Formula	Space group	Functional	Nearest neighbours (Np–S) [Å]	Nearest neighbours (Sn–S) [Å]	Nearest neighbours (K–S) [Å]
K2NpSnS4	P2/m	r2SCAN+rVV10	2.67	2.88	3.12